Simulation summary

Within r2SCAN, TiCo2Cu (P4/mmm) is found to have a cell volume V (4 atoms) of 46.56 Å³ and a volume per atom of 11.64 Å³.
Within r2SCAN, SrCu2Ga (R-3m) is found to have a unit cell volume (hexagonal axes, 12 atoms) of 248.4 Å³.
Within PBE, NaCuO (I4/mmm) is found to have a volume of the conventional unit cell (Z = 8) of 375.6 Å³.
wurtzite gallium nitride (P63mc) was studied in PBEsol, where its conventional cell volume (Z = 2) equals 45.44 Å³ and its volume per atom equals 11.36 Å³.
Zn2SSe (P3m1) was studied in PBE, where its conventional cell volume equals 87.37 Å³, its number of atoms in the cell equals 4 and its volume per atom equals 21.84 Å³.
AgGaSO (C2) was studied in SevenNet-0 (machine-learned potential) (remark: doubtful: a label or description may not fit the structure that was computed), where its volume of the unit cell equals 283.8 Å³ and its number of atoms in the cell equals 16.
Within vdW-DF, wurtzite copper hydride is found to have a unit cell volume of 34.08 Å³ and a number of formula units Z of 2.
Within r2SCAN, La2ZrPt4Ga3 (P-4m2) is found to have a conventional cell volume of 202.9 Å³, a number of formula units Z of 1 and a volume per atom of 20.29 Å³.
magnesium orthostannate (Cmc21) was studied in PBEsol, where its cell volume V equals 299.1 Å³ and its number of formula units Z equals 4.
Within LAK, Mn3Co (Pm-3m) (remark: doubtful: a missing or small moment may come from starting with too little spin, or none) is found to have a cell volume (Z = 1) of 42.69 Å³ and a volume per atom of 10.67 Å³.
Ag3AuTe2 (R32) was studied in r2SCAN, where its unit cell volume (hexagonal axes, Z = 3) equals 523.5 Å³ and its volume per atom equals 29.08 Å³.
InPt2Si2 (C2/m) was studied in r2SCAN, where its cell volume equals 171.4 Å³ and its number of atoms in the cell equals 10.
BiSbSe2Te (R3m) was studied in r2SCAN+rVV10, where its conventional cell volume (hexagonal axes, Z = 3) equals 449.7 Å³.
Within r2SCAN+rVV10, Ra2NiSb2 (C2/m) is found to have a unit cell volume (Z = 4) of 686.4 Å³.
Within r2SCAN, La3Ge (Pnma) is found to have a unit cell volume (Z = 4) of 535.2 Å³.
Within HSE06, In2SnO5 (Cmc21) is found to have a volume of the conventional unit cell (32 atoms) of 449.0 Å³.
Within r2SCAN, Ta2NiH (I4/mcm) is found to have a volume of the unit cell of 194.9 Å³ and a number of atoms in the cell of 16.
Within OFR2, WMo5 (P-3m1) is found to have a unit cell volume of 93.03 Å³ and a number of formula units Z of 1.
Within PBEsol, PtNi5 (P2/m) is found to have a volume of the conventional unit cell of 67.47 Å³ and a number of formula units Z of 1.
BaGa2Bi2 (I4/mmm) was studied in r2SCAN+rVV10, where its unit cell volume equals 291.8 Å³, its number of formula units Z equals 2 and its volume per atom equals 29.18 Å³.
TiZrSnSe6 (R3) was studied in r2SCAN+rVV10, where its unit cell volume (hexagonal axes) equals 674.3 Å³, its number of atoms in the cell equals 27 and its volume per atom equals 24.98 Å³.
WV3SeTe7 (Pm) was studied in rev-vdW-DF2, where its cell volume V equals 286.6 Å³, its number of atoms in the cell equals 12 and its volume per atom equals 23.88 Å³.
rock-salt lutetium monosulfide (Fm-3m) was studied in RPBE, where its conventional cell volume (8 atoms) equals 158.0 Å³.
Within r2SCAN, RhSi2 (Fm-3m) is found to have a volume of the unit cell of 179.6 Å³ and a number of atoms in the cell of 12.